SrCa3Pd in Amm2 was studied in r²SCAN, where its ε2 at 3 eV excluding the intraband (Drude) term equals 3.1 and its ε2 at 5 eV excluding the intraband (Drude) term equals 2.4.
CaAu₈Ga₄ in I4/mmm was studied in r²SCAN, where its average Bader volume per Ca atom equals 13.2 Å³, its average Bader volume per Au atom equals 21.3 Å³ and its average Bader volume per Ga atom equals 12.6 Å³.
Within r²SCAN, MgSc₂Nb₃N₆ in C2/m is found to have a CIELAB lightness of 77, a CIELAB a* of 6, a CIELAB b* of 11 and a C* (CIELAB color) of 12.
Within r²SCAN+rVV10, Cd(H₂PO₄)₂·2H₂O in P2₁/c is found to have a phonon free energy at 50 K of 171 meV/atom, a phonon free energy at 100 K of 170 meV/atom, a phonon free energy at 200 K of 163 meV/atom, a phonon free energy at 298 K of 151 meV/atom, a phonon free energy at 600 K of 92 meV/atom and a phonon free energy at 1000 K of -29 meV/atom.
Within vdW-DF-cx, Y₃Au₂In in P4/mmm is found to have a calculated electronic band gap of 0.0 eV.
Within HSE, the point defect Rhᵢ in Ba₄RhSbO₈ in Cmmm (remark: further charges may be stable) is found to have a (+2/+1) charge transition level above the VBM of 0.43 eV and a (+2/+1) charge transition level below the CBM of 1.42 eV.
Rb₃TaSeTe₃ in R3m was studied in DFT-LDA, where its atomic volume equals 37 Å³/atom.
TlAgRhF₆ in P312 was studied in r²SCAN, where its n(Tl 6s) per atom summed over filled states equals 1.9, its VBM-referenced center of mass of the occupied Tl 6s partial DOS equals -2.38 eV, its n(Tl 6p) per atom summed over filled states equals 0.3, its VBM-referenced center of mass of the occupied Tl 6p partial DOS equals -4.14 eV, its n(Ag 4d) per atom summed over filled states equals 9.8 and its VBM-referenced center of mass of the occupied Ag 4d partial DOS equals -1.20 eV.
Within PBEsol+D3, ordered AlP₀.₅As₀.₅ in P-4m2 (-1% biaxial strain in the (110) plane) is found to have an atomic volume of 21 Å³/atom.
SrIn₂AsP in P2₁/m was studied in G0W0@r²SCAN, where its p-type Fermi surface complexity factor Nv*K* from G0W0 equals 1.5, its hole mass mh at the G_0W_0 level (min. over directions) equals 0.41 m₀, its G0W0 hole effective mass along the heaviest direction equals 1.04 m₀, its assured p-type complexity factor calculated with G0W0 equals 1.5 and its assured hole density-of-states effective mass (G0W0) equals 0.86 m₀.
CaAg₂Te₂ in P-3m1 was studied in r²SCAN+rVV10, where its average net Bader charge per Ag atom equals 0.18 e, its average net Bader charge per Ca atom equals 1.46 e and its average net Bader charge per Te atom equals -0.91 e.
Within r²SCAN, In3Sn2Bi in P21/m is found to have an indium 5s density of states at the Fermi energy per eV per indium atom of 0.10, an indium 5p density of states at the Fermi energy per eV per indium atom of 0.31, a tin 5s density of states at the Fermi energy per eV per tin atom of 0.070, a tin 5p density of states at the Fermi energy per eV per tin atom of 0.40, a bismuth 6s density of states at the Fermi energy per eV per bismuth atom of 0.041 and a bismuth 6p density of states at the Fermi energy per eV per bismuth atom of 0.44.
Ba₂Ni₅Zn₁₂ in R-3m was studied in r²SCAN, where its 400–700 nm absorption cross section per volume of a sphere in water in the small-particle limit equals 15 μm²/μm³ and its 700–1350 nm absorption cross section per volume of a sphere in water in the small-particle limit equals 5.8 μm²/μm³.
Within BEEF-vdW, a neutral O vacancy (site 1 of 2) in SiO2 in Im-3m (24-atom cell) is found to have a calculated widest band gap in the vicinity of the Fermi level of 5.004 eV and a calculated energy gap between occupied and unoccupied states of 5.004 eV. Measurements on undoped SiO2 (quartz, P3121) find a band gap of 9.0 eV (approximate).
Within HSE06, with r²SCAN's spin-orbit correction, lanthanum gallium garnet in Ia-3d is found to have a calculated photodiode Eg of 4.77 eV.
ZnSn₂F₆ in P2₁/c was studied in r²SCAN, where its high-frequency edge of the phonon DOS equals 487 cm-1, its frequency of the uppermost LO branch as q → 0 equals 487 cm-1, its ⟨ωph⟩ equals 220 cm-1, its Debye temp. (from avg. phonon frequency) equals 422 K, its width of the largest phonon bandgap equals 23 cm-1 and its E_ZPE equals 40.9 meV/atom.
Within diffusion Monte Carlo on cohesion (with LDA's fixed nodes), carbonyl diazide in Pnma is found to have a DMC atomization energy per atom of 4.38 eV/atom.
The (110) surface of Hg2CdS3 in Cmc21 was studied in r²SCAN+rVV10, where its surface formation energy equals 0.4 J/m2.
orthorhombic Cu₃Sn(100) on top of tetragonal AgYTe₂(100) was studied in r²SCAN+rVV10 (remark: this method failed a lab check: work of separation), where its interfacial work of separation equals 0.86 J/m2.
chromium hexacarbonyl in Pnma was studied in BLYP (remark: it relaxed far from the starting structure), where its formation energy equals -0.9 eV/atom.
C13H9CoNO5 in C2/c was studied in r²SCAN+rVV10, where its me* equals 3.90 m₀.
Within r²SCAN+rVV10, Rb₂Ga₂Se₃ in C2/m is found to have a smallest gallium–gallium separation d_min of 2.44 Å, a Ga–Se nearest-neighbor distance of 2.48 Å and a Rb–Se nearest-neighbor distance of 3.29 Å.
Within HSE, Ca₂OPo in P4/nmm is found to have a formation energy of -2.3 eV/atom.
Within r²SCAN+rVV10, C15 PrMg₂(110) on top of cubic ZnS(110) is found to have a shortest interfacial contact distance of 2.46 Å and an interface dipole potential step ΔV of -1.35 eV.